Calculated properties

formula; theory; remark; result
hexagonal Ho(0001)/hexagonal GaN(0001)B, lattice match 3; r2SCAN+rVV10; this method failed a lab check: work of separation; ideal work of separation 4.07 J/m2
monoclinic Zn3Mo2O9(001)/cubic GaAs(111)B; r2SCAN+rVV10; -; "ideal work of separation 0.643 J/m2; shortest distance across the interface 1.86 Å; interface dipole barrier -0.221 eV"
trigonal Ni2In3(01-11)/cubic Cu(111), lattice match 2; r2SCAN+rVV10; -; "ideal work of separation 2.36 J/m2; shortest distance across the interface 2.52 Å; work function difference (film minus the substrate) -0.686 eV"
R-3m KNdS2(10-14) on Fd-3m Ge(110); r2SCAN+rVV10; -; "ideal work of separation 0.595 J/m2; shortest distance across the interface 2.44 Å; interface dipole barrier -1.72 eV"
rhombohedral RbErO2(0001)/tetragonal CuInSe2(103), lattice match 2; r2SCAN+rVV10; -; "ideal work of separation 0.383 J/m2; shortest distance across the interface 3.28 Å; interface dipole barrier -3.63 eV"
SiC(110) [F-43m]/cubic KBr(110); r2SCAN+rVV10; -; "ideal work of separation 0.55 J/m2; shortest distance across the interface 2.46 Å; interface dipole barrier 2.45 eV"
rhombohedral BaTiF6(10-10)/orthorhombic YF3(101); r2SCAN+rVV10; -; "ideal work of separation 0.399 J/m2; shortest distance across the interface 2.47 Å; interface dipole barrier -0.476 eV"
P-3m1 BaMg2Sb2(0001) on I4/mcm TlInSe2(100); r2SCAN+rVV10; -; "ideal work of separation 0.433 J/m2; shortest distance across the interface 2.68 Å; interface dipole barrier -0.684 eV"
tetragonal CdZnTe2(100) [zincblende (110)]/rhombohedral ZnSnO3(11-20); r2SCAN+rVV10; -; "ideal work of separation 0.84 J/m2; shortest distance across the interface 1.88 Å; interface dipole barrier -0.80 eV"
monoclinic Y2SiO5(20-1)/tetragonal CdZnTe2(100) [zincblende (110)]; r2SCAN+rVV10; -; "ideal work of separation 0.574 J/m2; shortest distance across the interface 1.90 Å; interface dipole barrier -0.849 eV"
rhombohedral MoS2(0001)/rhombohedral CsGeI3(11-20); r2SCAN+rVV10; -; "ideal work of separation 0.14 J/m2; shortest distance across the interface 3.43 Å; interface dipole barrier 0.14 eV"
Fm-3m Au(100) on I41/amd HfSiO4(110); r2SCAN+rVV10; this method failed a lab check: work of separation; ideal work of separation 0.486 J/m2
cubic Ag(111)/tetragonal KAgO(101); r2SCAN+rVV10; this method failed a lab check: work of separation; ideal work of separation 0.701 J/m2
Pnma GdScO3(001) on F-43m CdS(110); r2SCAN+rVV10; -; "ideal work of separation 1.25 J/m2; shortest distance across the interface 2.20 Å; interface dipole barrier -1.14 eV"
hexagonal MnSb(10-10)/rhombohedral Ca2AsI(10-14); r2SCAN+rVV10; this method failed a lab check: work of separation; ideal work of separation 0.529 J/m2
trigonal Ti6O(10-10)/orthorhombic AlGaN2(010) [wurtzite (10-10)]; r2SCAN+rVV10; this method failed a lab check: work of separation; ideal work of separation 3.47 J/m2
tetragonal NbAs(101)/orthorhombic SrGa2Te4(010); r2SCAN+rVV10; this method failed a lab check: work of separation; ideal work of separation 0.715 J/m2
hexagonal MoSe2(0001)/tetragonal CuInSe2(101); r2SCAN+rVV10; -; "ideal work of separation 0.223 J/m2; shortest distance across the interface 3.41 Å; interface dipole barrier -0.00653 eV"
cubic BaO(100)/hexagonal WS2(0001); r2SCAN+rVV10; -; "ideal work of separation 0.45 J/m2; shortest distance across the interface 3.47 Å; interface dipole barrier -1.31 eV"
Pm-3m ErMg(110) on Fm-3m Cu(110), fit 3; r2SCAN+rVV10; -; "ideal work of separation 2.87 J/m2; shortest distance across the interface 2.48 Å; work function difference (film minus the substrate) -0.739 eV"
cubic HoHg(111)/hexagonal BeO(10-10); r2SCAN+rVV10; this method failed a lab check: work of separation; ideal work of separation 1.76 J/m2
cubic CoAl(110)/cubic K3OI(110); r2SCAN+rVV10; this method failed a lab check: work of separation; ideal work of separation 0.503 J/m2
F-43m CdSe(100) on Fm-3m LaP(100); r2SCAN+rVV10; -; "ideal work of separation 0.97 J/m2; shortest distance across the interface 2.57 Å; interface dipole barrier 0.88 eV"
cubic ZrIr3(110)/tetragonal AgIn5Se8(001); r2SCAN+rVV10; this method failed a lab check: work of separation; ideal work of separation 2.37 J/m2
hexagonal Nb3Te4(10-10)/cubic TmTl(110); r2SCAN+rVV10; -; "ideal work of separation 1.68 J/m2; shortest distance across the interface 2.85 Å; work function difference (film minus the substrate) -0.130 eV"
cubic CoSi2(111)/cubic CaF2(111); r2SCAN+rVV10; this method failed a lab check: work of separation; ideal work of separation 0.49 J/m2
cubic HfRu(110)/rhombohedral CaSnO3(10-14); r2SCAN+rVV10; this method failed a lab check: work of separation; ideal work of separation 2.95 J/m2
tetragonal PbTiO3(100)/tetragonal BaTiO3(100); r2SCAN+rVV10; -; "ideal work of separation 2.63 J/m2; shortest distance across the interface 1.99 Å; interface dipole barrier 3.14 eV"
hexagonal In2Se3(10-10)/tetragonal La2O2Te(101); r2SCAN+rVV10; -; "ideal work of separation 0.558 J/m2; shortest distance across the interface 2.84 Å; interface dipole barrier 2.30 eV"
Ia-3 Sc2O3(100) on P42/mnm Bi2MgO6(100); r2SCAN+rVV10; -; "ideal work of separation 1.77 J/m2; shortest distance across the interface 2.03 Å; interface dipole barrier -2.26 eV"
hexagonal Li3N(10-10)/triclinic Nb2Se9(010); r2SCAN+rVV10; -; "ideal work of separation 1.43 J/m2; shortest distance across the interface 1.92 Å; interface dipole barrier -2.89 eV"
monoclinic TiO(201)/cubic TiN(100), lattice match 2; r2SCAN+rVV10; -; "ideal work of separation 2.34 J/m2; shortest distance across the interface 2.01 Å; work function difference (film minus the substrate) 0.207 eV"